{"compound": "Nb₃InS₆", "space_group": "P6₃/mcm, no. 193", "method": "DFT (r2SCAN)", "remark": "metallic, and in good metals electrons carry most of the heat", "bulk modulus divided by modulus of rigidity": 1.24, "compressional wave velocity [km/s]": 4.36, "transverse speed of sound [km/s]": 2.72, "Debye-averaged speed of sound [km/s]": 3.00, "θD [K]": 329, "theoretical minimum κL [W/(m K)]": 0.74}
{"compound": "Y₂CoS₂O₁₄Te₂", "space_group": "P1̄, no. 2", "system": "neutral Y vacancy, yttrium-rich environment", "method": "r²SCAN+U", "ΔM_net [Bohr magnetons]": 3}
{"compound": "SnAl₂O₄", "space_group": "Ama2, no. 40", "system": "electrons", "method": "HSE06+SOC", "maximum PF/τ at 300 K [×10¹⁰ W/(m K² s)]": 13, "maximum PF/τ at 600 K [×10¹⁰ W/(m K² s)]": 31, "maximum PF/τ at 900 K [×10¹⁰ W/(m K² s)]": 44}
{"compound": "Sn₂MgSrLi", "space_group": "I4̄m2, no. 119", "method": "DFT (r2SCAN)", "imaginary part of the interband dielectric function at 0.5 eV": 7.9, "imaginary part of the interband dielectric function at 0.75 eV": 4.4, "imaginary part of the interband dielectric function at 1 eV": 4.3, "imaginary part of the interband dielectric function at 1.25 eV": 7.9, "imaginary part of the interband dielectric function at 1.5 eV": 12, "imaginary part of the interband dielectric function at 2 eV": 19}
{"compound": "ZnK₃H₅", "space_group": "I4/mcm, no. 140", "method": "DFT (r2SCAN)", "electron polaron coupling constant α": 3.37, "polaron binding energy for electrons [meV]": 200, "polaronic electron mass [m_e]": 1.6, "hole Fröhlich coupling constant": 5.63, "average energy of the polar longitudinal-optic modes [meV]": 57}
{"compound": "Ir₂Rh₄Zr₂B", "space_group": "I4/mmm, no. 139", "method": "DFT (r2SCAN)", "asymmetry parameter η of the B EFG tensor": 0.00, "abs(CQ) for B [MHz]": 0.410, "maximum boron nuclear quadrupole resonance (NQR) frequency [MHz]": 0.205}
{"compound": "InS", "space_group": "Immm, no. 71", "method": "r²SCAN+rVV10", "elastic stiffness C11 [GPa]": 67.7, "elastic stiffness C12 [GPa]": 19.5, "elastic stiffness C13 [GPa]": 14.7, "elastic stiffness C22 [GPa]": 108, "elastic stiffness C23 [GPa]": 31.8, "elastic stiffness C33 [GPa]": 85.9}
{"compound": "P-4m2 InGaAs2(112) [zincblende (110)] on I-42d CdSnAs2(110), fit 3", "method": "hybrid DFT (HSE06)", "remark": "not checked against measurements", "valence-band offset (InGaAs₂ minus CdSnAs₂) [eV]": -0.04, "conduction-band offset (InGaAs₂ minus CdSnAs₂) [eV]": 0.36}
{"compound": "Ni₈La₂P", "space_group": "Amm2, no. 38", "method": "DFT (r2SCAN)", "elastic stiffness C11 [GPa]": 234, "elastic stiffness C12 [GPa]": 80.4, "elastic stiffness C13 [GPa]": 117, "elastic stiffness C22 [GPa]": 202, "elastic stiffness C23 [GPa]": 122, "elastic stiffness C33 [GPa]": 206}
{"compound": "Ta₃La₂O₈S₂", "space_group": "Pnnm, no. 58", "system": "C on the O site, 4g site at (0.13, 0.55, 0)", "method": "r²SCAN with HSE06 band edges", "remark": "further charges may be stable", "ZPL (e⁻ capture at q = -1) [eV]": 1.02, "reorganization energy for electron capture by the q = -1 defect [eV]": 0.47, "mean phonon energy Eph for capture of an electron by the -1 charge state [meV]": 39, "Huang–Rhys factor (lower bound) for electron capture in the -1 charge state": 12.2, "classical barrier height Eb for radiationless electron capture at defect charge -1 [eV]": 0.16, "PL band maximum ħω_max for radiative capture of a CBM electron in charge state -1 [eV]": 0.55}
{"compound": "Zn₂FeMn", "space_group": "I4/mmm, no. 139", "method": "DFT (r2SCAN)", "electric field gradient (EFG) Vzz at zinc nuclei [×10²¹ V/m²]": -3.69, "asymmetry parameter η of the Zn EFG tensor": 0.00, "abs(CQ) for Zn [MHz]": 10.9, "maximum zinc nuclear quadrupole resonance (NQR) frequency [MHz]": 3.27}
{"compound": "Al2TiO5", "space_group": "Pnnm", "system": "+3% biaxial strain in the (010) plane", "method": "hybrid DFT (HSE06)", "average volume per atom [Å^3/atom]": 12.1}
{"compound": "ordered Sb₂Se₀.₇₅S₂.₂₅", "space_group": "P1̄, no. 2", "system": "Te on the Sb site, 2i site at (0.05, 0.47, 0.35), under the growth conditions most favorable for the defect", "method": "r²SCAN+rVV10 with HSE06 band edges", "defect formation energy at mid-gap [eV]": 0.44}
{"compound": "NbNa₂FrS₄", "space_group": "I4̄2m, no. 121", "method": "r²SCAN+rVV10", "energy above hull (E_hull) [meV per atom]": 29, "density [g cm⁻³]": 3.44, "E_form (SOC) [eV per atom]": -1.336}
{"compound": "Sr5SeS4", "space_group": "C2/m", "system": "S vacancy, site 4i at 0.4 0 0.1, in the growth that favours it most", "method": "r²SCAN+rVV10 with HSE06 band edges", "remark": "further charges may be stable", "defect formation energy at mid-gap [eV]": -0.66}
{"compound": "CuTi₂Si₂", "space_group": "C2/m, no. 12", "method": "DFT (r2SCAN)", "number of electrons in occupied 3d states per Ti atom": 3.0, "EF-referenced center of mass of the occupied Ti 3d partial DOS [eV]": -1.77, "number of electrons in occupied 3d states per Cu atom": 9.6, "EF-referenced center of mass of the occupied Cu 3d partial DOS [eV]": -4.34, "number of electrons in occupied 3p states per Si atom": 3.2, "EF-referenced center of mass of the occupied Si 3p partial DOS [eV]": -3.79}
{"compound": "MoLaCa₂O₅N", "space_group": "Cmc2₁, no. 36", "system": "(221) face", "method": "DFT (r2SCAN)", "surface energy per unit area [J/m2]": 0.79}
{"compound": "Bi₂EuCaRb₂", "space_group": "P4̄m2, no. 115", "method": "r²SCAN+rVV10", "energy above hull (E_hull) [meV per atom]": 9, "atomization energy per atom [eV per atom]": 2.74, "density [g cm⁻³]": 4.97, "E_form (SOC) [eV per atom]": -0.831}
{"compound": "InTi", "space_group": "P4/mmm, no. 123", "method": "DFT-LDA", "density of states within about 0.2 eV of the Fermi energy [states/eV per atom]": 0.781, "⟨vF⟩ [10⁵ m/s]": 3.714}
{"compound": "Rh₂Si in contact with Si (001), with interfacial Be", "method": "r²SCAN with HSE06 band edges", "remark": "this method failed its lab check", "n-type Schottky barrier height [eV]": 0.64, "p-type Schottky barrier height [eV]": 0.48}
{"compound": "Zn2Hg2SeTe3", "space_group": "P3m1", "method": "MACE-MPA-0 (machine-learned potential)", "lowest zone-centre optic mode frequency (negative when imaginary) [cm^-1]": 22.74}
{"compound": "pentahydroborite (CaB₂O(OH)₆·2H₂O)", "system": "holes", "method": "r²SCAN+SOC", "remark": "The holes are so heavy that they may hop rather than move in bands, which the calculation assumes", "Seebeck coefficient α for a doping density of 1e+18/cm³ at 900 K [uV/K]": 829, "Seebeck coefficient α for a doping density of 1e+19/cm³ at 900 K [uV/K]": 630, "Seebeck coefficient α for a doping density of 1e+20/cm³ at 900 K [uV/K]": 432, "Seebeck coefficient α for a doping density of 1e+21/cm³ at 900 K [uV/K]": 235}
{"compound": "AgCuSr₄N₂", "space_group": "Amm2, no. 38", "method": "DFT (r2SCAN)", "minimum Sr–N interatomic distance [angstrom]": 2.56, "minimum Cu–Ag interatomic distance [angstrom]": 2.85}
{"compound": "Dy₂GeTaN₅", "space_group": "Cmc2₁, no. 36", "method": "DFT (r2SCAN)", "average volume per atom [Å^3/atom]": 12.0}